Pnnm Pd2B(010) on I-42d CuInS2(110) | r2SCAN+rVV10 | shortest distance across the interface 2.04 Å | interface dipole Δ -0.59 eV
Sr3Zn3BiAs2H3 (space group R3), under an applied pressure of 7.5 GPa | PET-OMat-S (machine-learned potential) | lowest q = 0 optical phonon frequency ν_opt (minus sign if imaginary) 73.09 cm⁻¹
sodium sulfite (space group P-3) | r²SCAN | calculated minimum direct energy gap 5.73 eV
TlPmMgBr6 (space group P-31c) | r2SCAN+rVV10 | energy separation between the two highest valence bands 0.45 eV
Ge8Te7Se (space group R3m) | GW (G₀W₀@r2SCAN) | quasiparticle weight at the valence band maximum 0.76 | Z(CBM) 0.77 | calculated band gap with SOC 0.52 eV
Ti5TaN6 (space group C2/m) | r²SCAN | shear modulus 192 GPa | Young modulus 475 GPa | lateral contraction ratio ν 0.24 | density 7.20 g/cc | bulk modulus 303 GPa | A^U 0.23
Hf4ZnC2N (space group R-3m) | r²SCAN | L* value 73 | CIELAB red-green coordinate a* 3 | b* -3 | metric chroma C*ab 4
Sm2SiO4Te (space group Pbcm), at 600 K | r²SCAN | upper cut-off frequency enclosing 50% of the integrated spectral thermal conductivity κ(ω) for 100 nm grains 65 cm⁻¹ | upper cut-off frequency enclosing 90% of the integrated spectral thermal conductivity κ(ω) for 100 nm grains 291 cm⁻¹